DFT results

| Crystal | Space group | Method | Result |
|---|---|---|---|
| U$_{3}$BiN | Pm-3m, #221 | r2SCAN+rVV10 | density 13.69 g/cm³; energy above competing phases 199 meV/atom; cohesive energy 5.65 eV/atom; states at Fermi level 1.12 per eV per atom |
| Cs$_{2}$CaSnS$_{4}$ | I-42m, #121 | r²SCAN | density 3.60 g/cm³; energy above competing phases 99 meV/atom; cohesive energy 3.69 eV/atom |